{"formula": "cubic perovskite SrSiO₃", "case": "-1% isotropic strain within the (001) plane", "xc": "rSCAN", "electron effective mass m* [m0]": 0.34}
{"formula": "In₂GaTe₄Br", "sg": "#5", "xc": "r2SCAN+rVV10", "calculated density [g/cm³]": 5.28, "cohesion energy [eV/atom]": 2.94}
{"formula": "WNi₂RhPt₂", "sg": "#26", "xc": "r2SCAN", "NN Ni–Rh separation [Å]": 2.57, "NN W–Ni separation [Å]": 2.57, "NN Ni–Pt separation [Å]": 2.62, "NN W–Pt separation [Å]": 2.64}
{"formula": "C₉H₆F₃NOS", "sg": "#4", "xc": "r2SCAN+rVV10", "bulk modulus B_0 [GPa]": 11}
{"formula": "beta-Si3N4", "sg": "P63/m", "case": "P on N's site, site 6h at 0.33 0.3 0.25", "xc": "DD-RSH-CAM", "(+/0) donor level above the valence band [eV]": 1.54, "donor ionization energy (+/0) [eV]": 5.37, "(0/2−) transition level above the valence band [eV]": 5.82, "(0/2−) transition level below the conduction band [eV]": 1.10}
{"formula": "Zr₃Cu₄SiGe", "sg": "#174", "xc": "PET-OMAD-S (machine-learned potential)", "bulk modulus B_0 [GPa]": 135}
{"formula": "Sc₆GeAs₂Se₃", "sg": "#12", "xc": "r2SCAN", "stiffness coefficient c11 [GPa]": 185, "stiffness coefficient c12 [GPa]": 34.5, "stiffness coefficient c13 [GPa]": 36.9, "stiffness coefficient c22 [GPa]": 161, "stiffness coefficient c23 [GPa]": 65.5, "stiffness coefficient c33 [GPa]": 155}
{"formula": "L12 Ni₃Pd", "xc": "r2SCAN", "site-projected magnetic moment of Ni [μB]": 0.88, "site-projected magnetic moment of Pd [μB]": 0.31}
{"formula": "Sb₂TeSe₂", "sg": "#166", "case": "hole-type charge carriers", "xc": "HSE06+SOC", "thermoelectric power (TEP) at 600 K with doping of 1e+18 per cubic centimetre [μV K⁻¹]": 555, "thermoelectric power (TEP) at 600 K with doping of 1e+19 per cubic centimetre [μV K⁻¹]": 417, "thermoelectric power (TEP) at 600 K with doping of 1e+20 per cubic centimetre [μV K⁻¹]": 238, "thermoelectric power (TEP) at 600 K with doping of 1e+21 per cubic centimetre [μV K⁻¹]": 78}
{"formula": "Ga3AlP4", "sg": "I-42m", "case": "P vacancy, in the growth that favours it most", "xc": "r2SCAN with HSE06 band edges", "remark": "further charges may be stable", "defect formation energy E^f for a mid-gap Fermi level [eV]": 2.81}
{"formula": "Ta₄Rh₅Zn", "sg": "#123", "xc": "r2SCAN", "average interband contribution to Im(ε) in the 800–2500 nm range": 26}
{"formula": "Ti₂OsPtSb₂", "sg": "#122", "xc": "r2SCAN", "energy above the convex hull [meV atom⁻¹]": 0.0, "cohesion energy [eV/atom]": 5.48, "calculated density [g/cm³]": 10.26, "E_form (SOC) [eV/atom]": -0.755}
{"formula": "BaScBSe₄", "sg": "#11", "xc": "r2SCAN", "avg. Bader charge (Ba) [e]": 1.48, "avg. Bader charge (Sc) [e]": 1.81, "avg. Bader charge (B) [e]": 0.85, "avg. Bader charge (Se) [e]": -1.04}
{"formula": "TbBi₂O₄I", "sg": "#123", "case": "at T = 600 K", "xc": "r2SCAN", "κ-weighted median phonon group velocity for transport along the most conductive direction [km s⁻¹]": 1.7, "median relaxation time of heat-carrying phonons along the highest-κ direction [ps]": 4.2}
{"formula": "Li₂Ga₇", "sg": "#8", "xc": "r2SCAN", "avg. Bader charge (Li) [e]": 0.88, "avg. Bader charge (Ga) [e]": -0.25}
{"formula": "BaLaCuO2(BO3)", "sg": "P4bm", "xc": "r2SCAN, quasi-harmonic to first order", "r2SCAN-calculated average linear thermal expansivity at room temperature [ppm/°C]": 12.2, "mean linear CTE (300–1000 K, r2SCAN) [ppm/°C]": 13.4, "r2SCAN Grüneisen parameter γ at room temperature": 1.66, "r2SCAN thermal pressure coefficient at room temperature [MPa/K]": 4.02}
{"formula": "Li2PtIn", "sg": "F-43m", "xc": "r2SCAN", "Fermi-level density of states [per eV per atom]": 0.34}
{"formula": "Ruddlesden–Popper Cs₂SnI₂Cl₂", "xc": "r2SCAN+rVV10", "electron effective mass m* [m0]": 0.36}
{"formula": "LaSnBi₂", "sg": "#123", "xc": "r2SCAN+rVV10", "volume [Å3/atom]": 29.7}
{"formula": "Mg₂Ni₃Sb", "sg": "#166", "xc": "r2SCAN", "interband part of Im ε(ω) at a photon energy of 0.5 eV": 49, "interband part of Im ε(ω) at a photon energy of 0.75 eV": 50, "interband part of Im ε(ω) at a photon energy of 1 eV": 42, "interband part of Im ε(ω) at a photon energy of 1.25 eV": 27, "interband part of Im ε(ω) at a photon energy of 1.5 eV": 22, "interband part of Im ε(ω) at a photon energy of 2 eV": 13}
{"formula": "CePmCl₅", "sg": "#11", "xc": "r2SCAN+U", "Cl 3p-band center vs. VBM (occupied states) [eV]": -5.07}
{"formula": "TbH₂I", "sg": "#166", "xc": "r2SCAN+rVV10", "in-plane (ab) electron effective mass [m0]": 0.96, "c-axis electron effective mass [m0]": 2.3}
{"formula": "LaIr₂In₂", "sg": "#139", "xc": "r2SCAN+SOC", "volume [Å3/atom]": 22.2}
{"formula": "Y₂Ni₂Ga", "sg": "#71", "case": "+1.5% isotropic strain within the (001) plane", "xc": "PET-OMat-S (machine-learned potential)", "remark": "without LO-TO splitting", "ω_max(Γ) [cm⁻¹]": 189}